According to r²SCAN+rVV10, C₁₂H₁₂BIN₈Pb [P1̄] has a volume of 11.8 Å³ per atom. At the r²SCAN with HSE06 band edges level, a Cu monovacancy (V_Cu) in Cu₂HgSiSe₃S [Cm] (in the growth environment that most promotes this defect) shows a formation energy with Fermi level at valence band top (charge 0) of 0.78 eV and a formation energy with Fermi level at valence band top (charge -1) of 0.83 eV. According to r²SCAN+rVV10, Mg2In2SeS4 [P-3m1] has a lattice thermal conductivity along a at 300 K by the Boltzmann equation in r2SCAN of 9.02 W/(m K), a lattice thermal conductivity along b at 300 K by the Boltzmann equation in r2SCAN of 9.02 W/(m K), a lattice thermal conductivity along c at 300 K by the Boltzmann equation in r2SCAN of 1.60 W/(m K), a free path beyond which half of the heat is carried at 300 K by the Boltzmann equation in r2SCAN of 42.1 nm, a mean lattice thermal conductivity with one isotope of each element at 300 K by the Boltzmann equation in r2SCAN of 6.61 W/(m K) and a share of the heat-carrying phonons' scattering that is by four-phonon collisions at 300 K by the Boltzmann equation in r2SCAN of 10.5 %. According to r²SCAN+U shifted to the HSE06 gap, Sr₁₈Ni₁₃O₄₂ [P1] has a refractive index at long wavelengths of 2.27, an electronic permittivity of 5.14, a refractive index at 589 nm of 2.45, a birefringence at long wavelengths of 0.191, a birefringence at 589 nm of 0.257 and an onset of direct absorption at 1 per μm of 2.64 eV.